Formula, Space group, Functional, Total spin moment [μB/formula unit]
ScTe3, Cmcm, r2SCAN+rVV10, 0.00
NbVIn2C, R3m, r²SCAN, 0.00
WMnFe3Ge2, R3m, PBE, 3.00
V2Mo, Fmmm, r²SCAN, 0.00